First-principles data

Formula; Symmetry; Functional; Remark; Result
cesium sulfide (Cs2S); No. 194; HSE06+D3; -; unit-cell volume (6 atoms) 253.7 Å³
magnesium ruthenium iodide Mg3RuI8; No. 166; HSE06+D3; -; "unit-cell volume (hexagonal axes) 1114 Å³; number of atoms in the cell 36"
AlGeTe; No. 166; r2SCAN+rVV10; -; "unit-cell volume (hexagonal axes) 506.7 Å³; number of atoms in the cell 18; volume per atom 28.15 Å³"
intermetallic TaPdRhAl; No. 139; optB88-vdW; -; "unit-cell volume 239.2 Å³; number of formula units Z 4"
BaCo(CO3)2; No. 2; r2SCAN+U; -; "unit-cell volume 124.3 Å³; number of formula units Z 1; volume per atom 12.43 Å³"
BAl6P6As; R3m; GFN1-xTB (tight binding); -; "unit-cell volume (hexagonal axes) 845.8 Å³; number of formula units Z 3"
monochlorosilane (SiH3Cl); No. 31; LDA; -; "unit-cell volume 126.5 Å³; number of formula units Z 2"
strontium cadmium bromide SrCd2Br6; No. 12; PBEsol; -; "unit-cell volume 593.0 Å³; number of atoms in the cell 18"
NiPtZn; Cm; r2SCAN; -; "unit-cell volume (Z = 4) 156.5 Å³; volume per atom 13.04 Å³"
Ti8AgPdZn2; I4/mmm; PET-MAD-S 1.6 (machine-learned potential); doubtful: it relaxed to a cell whose proportions differ from the given one's by over 8%; "unit-cell volume 392.4 Å³; number of formula units Z 2"
Zn2CrNi3O8; R-3m; PBE+U; -; unit-cell volume (hexagonal axes, 42 atoms) 439.7 Å³
MgGaF5; C2/c; HSE06; -; "unit-cell volume 336.1 Å³; number of formula units Z 4"
In5P3AsSb; No. 8; GFN1-xTB (tight binding); -; "unit-cell volume 563.1 Å³; number of atoms in the cell 20"
Ag2ZnGeS3Te; No. 8; r2SCAN; -; unit-cell volume (Z = 2) 373.8 Å³
CsCl-type MgLa; -; HSE06; -; "unit-cell volume 63.52 Å³; number of formula units Z 1; volume per atom 31.76 Å³"
BaCaBiTaO6; No. 8; r2SCAN+rVV10; -; unit-cell volume (20 atoms) 293.9 Å³